- BiSeI (space group Pnma, No. 62): rev-vdW-DF2 total magnetic moment per formula unit 0.00 μB
- Mn2InGe (space group I4mm, No. 107): r2SCAN+rVV10 total magnetic moment per formula unit 6.84 μB
- GeH4 (space group I41): r2SCAN+rVV10 total magnetic moment per formula unit 0.00 μB
- Sc11Mg9Rh4 (space group Cmmm, No. 65): r2SCAN (remark: the magnetic order is undecided) total magnetic moment per formula unit 0.88 μB
- LaBi2Te4I (space group R3m, No. 160): optB86b-vdW total magnetic moment per formula unit 0.00 μB
- VSe2 (space group P-6m2, No. 187): r2SCAN+D3(BJ) (remark: other calculations of this phase find no net moment) total magnetic moment per formula unit 1.00 μB
- BaOs2B2 (space group Fddd, No. 70): r2SCAN total magnetic moment per formula unit 0.00 μB
- Hf5Nb7TeS5 (space group P4mm, No. 99): r2SCAN total magnetic moment per formula unit 0.00 μB
- Fe2PtPd2Ni3 (space group Pmm2, No. 25): LDA (remark: another spin order may be lower) total magnetic moment per formula unit 8.92 μB
- Zr3NiSi3 (space group C2/m, No. 12): r2SCAN total magnetic moment per formula unit 0.00 μB
- AgInSnS4 (space group I-4, No. 82): r2SCAN+rVV10 total magnetic moment per formula unit 0.00 μB
- Pt2ThSe4 (space group C2/m, No. 12): r2SCAN+rVV10 total magnetic moment per formula unit 0.00 μB
- Sc3Ni2Si3 (space group Cmcm, No. 63): r2SCAN total magnetic moment per formula unit 0.00 μB
- TiRe2B4 (space group Immm, No. 71): r2SCAN total magnetic moment per formula unit 0.00 μB
- La3Mg5 (space group Cmmm, No. 65): r2SCAN total magnetic moment per formula unit 0.00 μB
- PbMgNpO6 (space group P-31c): r2SCAN total magnetic moment per formula unit 0.00 μB